[r2SCAN] InGaWOx glass (In:Ga:W = 79:14:7) (remark: a learned potential made the glass): static relative permittivity εr = 16.338
[r2SCAN] TaHfZrOx glass (Ta:Hf:Zr = 67:27:6) (remark: a learned potential made the glass): static relative permittivity εr = 18.377
[r2SCAN] amorphous Si70P21Ca9 oxide (remark: a learned potential made the glass): static relative permittivity εr = 4.573